stannite Cu2HgGeS4 (I-42m) by PBEsol (remark: doubtful) -> c-axis component of the lattice thermal conductivity tensor at 300 K 1.821 W m-1 K-1